Simulation summary

AuSbF2 (space group C2/m) by r2SCAN+rVV10 → magnetic moment 0.00 μB/formula unit
tetragonal Be3P4SeSn2 (space group I-4m2, no. 119) by r²SCAN → net moment per formula unit 0.00 μB
orthorhombic Co3Fe4Pd (space group Cmmm, no. 65) by r²SCAN (remark: another spin order may be lower) → total spin moment per formula unit 18.17 μB
CaHfO3 (space group Cmcm) by r²SCAN → magnetic moment per formula unit 0.00 μB
rhombohedral Co7Ti6 (space group R-3m, no. 166) by r²SCAN → total moment μ_tot 5.91 μB per formula unit
tetragonal AsKTi (space group P4/nmm, no. 129) by r²SCAN → magnetic moment 0.00 μB per formula unit
orthorhombic trimanganese silicide (Mn3Si) (space group Pmmn, no. 59) by HISS → total magnetic moment 7.03 μB per formula unit
hexagonal Mo6N9Sc2 (space group P63/mcm, no. 193) by r²SCAN → total spin moment 0.00 μB/formula unit
tetragonal Fe13Ir3 (space group P4/mmm, no. 123) by HSE → magnetic moment 41.45 μB per formula unit
V2FeNi3Zn6 (space group I4mm) by r²SCAN (remark: doubtful; another spin order may be lower) → magnetic moment 2.90 μB/formula unit
Ba2MgUTe5 (space group Cmc21) by r2SCAN+rVV10 → total magnetic moment 0.00 μB per formula unit
cubic AlBe4Fe (space group F-43m, no. 216) by GGA-PBEsol → net magnetic moment 0.73 μB per formula unit
Y2Ir5B2 (space group R-3m) by GGA-PBE → net moment per formula unit 0.00 μB
monoclinic F3Li6Mn2O5 (space group Cc, no. 9) by r2SCAN+U → net magnetic moment 0.00 μB per formula unit
tetragonal Co6FeW (space group P4/mmm, no. 123) by GGA-PBEsol (remark: not the ground state; doubtful) → magnetic moment 0.00 μB per formula unit
tetragonal CoCu4Ni (space group P4/mmm, no. 123) by r2SCAN+rVV10 (remark: another spin order may be lower) → total magnetic moment 1.74 μB per formula unit
cubic europium(II) chloride by GGA-PBE → magnetic moment per formula unit 7.00 μB
IrCo (space group I41/amd) by OFR2 → magnetic moment 0.97 μB per formula unit
CaLaY2 (space group R-3m) by r²SCAN → magnetic moment 0.4 μB/formula unit
cubic Ca2CoO6W (space group Fm-3m, no. 225) by GGA-PBEsol (remark: doubtful: the cell isn't fully relaxed; another spin order may be lower) → total spin moment per formula unit 1.00 μB
monoclinic CrMn2Ta2Ti (space group C2/m, no. 12) by r²SCAN (remark: doubtful; another spin order may be lower) → total magnetic moment per formula unit 1.85 μB
cubic Ca2LiPt (space group Fm-3m, no. 225) by GGA-PBE → total spin moment 0.00 μB/formula unit
trigonal As2Au2TbTl (space group P-3m1, no. 164) by r²SCAN (remark: 4f moments left out) → magnetic moment 0.00 μB/formula unit
BiMn3O6 (space group P63mc) by PBE+U (remark: another spin order may be lower) → net moment per formula unit 12.0 μB